DFT results

AlGe$_4$La$_2$Pt$_3$ (space group P$\bar{4}$m2, no. 115) / r²SCAN / energy above the hull (EAH) 59 meV atom⁻¹ / cohesive energy 5.37 eV per atom / electronic DOS g(E$_F$) 0.34 per eV per atom / bare linear specific-heat coefficient γ$_b$ 7.9 mJ/(mol K²) / density 10.02 g/cc / E$_{form}$ (SOC) -0.961 eV per atom
Be$_{12}$Pd (space group I4/mmm, no. 139) / r²SCAN / energy above the hull (EAH) 88 meV atom⁻¹ / cohesive energy 3.88 eV per atom / electronic DOS g(E$_F$) 0.13 per eV per atom / bare linear specific-heat coefficient γ$_b$ 4.0 mJ/(mol K²) / density 3.24 g/cc; vs lab value: density = 3.18 g/cm³
CuNi$_2$Pt$_3$ (space group P4/mmm, no. 123) / r²SCAN / energy above the hull (EAH) 6 meV atom⁻¹ / cohesive energy 5.18 eV per atom / electronic DOS g(E$_F$) 0.82 per eV per atom / bare linear specific-heat coefficient γ$_b$ 11.52 mJ/(mol K²) / density 16 g/cc / E$_{form}$ (SOC) -0.132 eV per atom
Fe$_5$Mn$_3$ (space group Pmm2, no. 25) / r²SCAN / energy above the hull (EAH) 64 meV atom⁻¹ / cohesive energy 4.06 eV per atom / electronic DOS g(E$_F$) 0.76 per eV per atom / bare linear specific-heat coefficient γ$_b$ 14.40 mJ/(mol K²) / density 7.47 g/cc
In$_2$La$_8$Pd (space group Immm, no. 71) / r²SCAN / energy above the hull (EAH) 58 meV atom⁻¹ / cohesive energy 4.05 eV per atom / electronic DOS g(E$_F$) 1.09 per eV per atom / bare linear specific-heat coefficient γ$_b$ 28.4 mJ/(mol K²) / density 6.82 g/cc
SbSe$_4$Y$_5$ (space group Immm, no. 71) / r²SCAN+rVV10 / energy above the hull (EAH) 11 meV atom⁻¹ / cohesive energy 5.44 eV per atom / electronic DOS g(E$_F$) 0.47 per eV per atom / bare linear specific-heat coefficient γ$_b$ 11.0 mJ/(mol K²) / density 5.90 g/cc / E$_{form}$ (SOC) -1.908 eV per atom
Mn3Te2Se4 (space group P3m1) / r²SCAN+rVV10 / energy above the hull (EAH) 58 meV atom⁻¹ / cohesive energy 3.49 eV per atom / electronic DOS g(E$_F$) 0.36 per eV per atom / bare linear specific-heat coefficient γ$_b$ 7.56 mJ/(mol K²) / density 6.01 g/cc / E$_{form}$ (SOC) -0.585 eV per atom
Sc2VFe3 (space group P63/mmc) / r²SCAN / energy above the hull (EAH) 5 meV atom⁻¹ / cohesive energy 4.58 eV per atom / electronic DOS g(E$_F$) 0.74 per eV per atom / bare linear specific-heat coefficient γ$_b$ 10.44 mJ/(mol K²) / density 5.59 g/cc
AgSnZn (space group I4/mmm, no. 139) / r²SCAN / energy above the hull (EAH) 106 meV atom⁻¹ / cohesive energy 2.46 eV per atom / electronic DOS g(E$_F$) 0.26 per eV per atom / bare linear specific-heat coefficient γ$_b$ 1.86 mJ/(mol K²) / density 8.17 g/cc / E$_{form}$ (SOC) 0.075 eV per atom
GeSc$_2$Zn$_3$ (space group Fmmm, no. 69) / r²SCAN / energy above the hull (EAH) 49 meV atom⁻¹ / cohesive energy 3.25 eV per atom / electronic DOS g(E$_F$) 0.46 per eV per atom / bare linear specific-heat coefficient γ$_b$ 6.54 mJ/(mol K²) / density 5.81 g/cc
ZrCrP (space group P4/nmm) / r²SCAN / energy above the hull (EAH) 33 meV atom⁻¹ / cohesive energy 5.19 eV per atom / electronic DOS g(E$_F$) 0.47 per eV per atom / bare linear specific-heat coefficient γ$_b$ 3.30 mJ/(mol K²) / density 6.25 g/cc
Cu$_3$SSe (space group Ama2, no. 40) / r²SCAN / energy above the hull (EAH) 86 meV atom⁻¹ / cohesive energy 3.58 eV per atom / electronic DOS g(E$_F$) 0.50 per eV per atom / bare linear specific-heat coefficient γ$_b$ 5.95 mJ/(mol K²) / density 4.88 g/cc